PET-OMAD-S (machine-learned potential) predicts that α-germanium telluride in R3m, #160 has a unit cell volume (hexagonal axes) of 156.6 Å³ and a number of formula units Z of 3.
DFT-PBEsol gives ZnPt2Sc in P4/mmm, #123 a unit cell volume of 62.36 Å³ and a number of formula units Z of 1.